Computed values

alpha-pentatantalum trisilicide in I4/mcm
functional: PBEsol with spin–orbit coupling
resistivity ρ at 300 K: 98 micro-ohm cm
experimental value: resistivity = 108 μΩ cm

Li5Tl2 in R-3m
functional: r2SCAN
resistivity ρ at 300 K: 20 micro-ohm cm

LuNi2P2 in P-3m1
functional: PBEsol
resistivity ρ at 300 K: 21 micro-ohm cm

ordered Ba0.5Sr0.5 in Cmmm
functional: r2SCAN
resistivity ρ at 300 K: 31 micro-ohm cm

α-titanium, -1.6% uniaxial deformation along [1-100]
functional: r2SCAN
resistivity ρ at 300 K: 47 micro-ohm cm
experimental value: unstrained Ti (P63/mmc): resistivity = 41.7 μΩ cm (298 K)

TiPdB in P-3m1
functional: r2SCAN
resistivity ρ at 300 K: 8 micro-ohm cm

NbMoGe4 in C2/m
functional: PBEsol
resistivity ρ at 300 K: 18 micro-ohm cm

RbCu4S3 in P4/mmm, in the KCu4S3 lattice
functional: PBEsol
resistivity ρ at 300 K: 57 micro-ohm cm

NbTe3 in Cmcm
functional: PBEsol with spin–orbit coupling
resistivity ρ at 300 K: 57 micro-ohm cm

TaTiMo4 in P-3m1
functional: r2SCAN
resistivity ρ at 300 K: 10 micro-ohm cm

MgNiP in I4/mmm
functional: r2SCAN
resistivity ρ at 300 K: 11 micro-ohm cm

HfZrC2 in R-3m
functional: r2SCAN
resistivity ρ at 300 K: 15 micro-ohm cm

TiGeSi in C2/c
functional: r2SCAN
resistivity ρ at 300 K: 13 micro-ohm cm

CaZnGe in P63/mmc, in the CaZnSi lattice
functional: r2SCAN
remark: doubtful
resistivity ρ at 300 K: 91 micro-ohm cm

WRuIr2 in Ama2
functional: r2SCAN
resistivity ρ at 300 K: 12 micro-ohm cm